According to DFT (r2SCAN), a (116) slab of Pd7Fe (I4/mmm, tetragonal) has a surface energy of 1.72 J/m².
According to DFT (r2SCAN), a (30-2) slab of La2O3 (C2/m, monoclinic) has a surface energy of 0.62 J/m².
According to DFT (r2SCAN), the (103) surface of Ru4Be3Si (P4/mmm) has a surface energy of 2.69 J/m².
At the r²SCAN+rVV10 level, a (22-1) slab of MoTe16Se7O56 (Cm, monoclinic) shows a surface energy of 0.46 J/m².
According to MACE-MPA-0 (machine-learned potential), a (010) slab of Pt3Co4Rh (C2/m, monoclinic) (6.6 Å thick layer) has a surface energy of 2.15 J/m².
At the RPBE level, a (210) slab of InAg (Pnma, orthorhombic) shows a surface energy of 0.29 J/m².
At the DFT-PBEsol level, a (11-20) slab of Al (R-3m, rhombohedral) (11.4 Å thick layer) shows a surface energy of 1.09 J/m². When Al (Fm-3m) is measured, the mean surface energy is 1.1 J/m² (300 K, approximate).
According to DFT (r2SCAN), the (10-12) surface of ScTi2Ru3 (P-3m1) has a surface energy of 2.70 J/m².
At the DFT (r2SCAN) level, a (11-20) slab of GaInAu2O4 (P-3m1, trigonal) shows a surface energy of 0.86 J/m².
According to r²SCAN+U, a (211) slab of Ti2DyNaO6 (Imm2, orthorhombic) has a surface energy of 1.22 J/m².
At the DFT (r2SCAN) level, a (001) slab of IrZr (Cmcm, orthorhombic) (terminated by IrZr over IrZr) shows a surface energy of 2.16 J/m².
At the r²SCAN+U level, a (100) slab of Mn3Hg2O8 (C2/m, monoclinic) shows a surface energy of 0.76 J/m².